## Hf₂CN (space group R-3m)
the RPA on the bulk modulus (on r2SCAN's orbitals) results
RPA bulk modulus: 271 GPa